Computed values

Task: estimate the HISS result for EuNi4Sb2 (R-3m).
Answer: volume 17.6 Å³ per atom

Task: estimate the r2SCAN+rVV10 result for ZnC2O4 (P21/c).
Answer: volume 10.1 Å³ per atom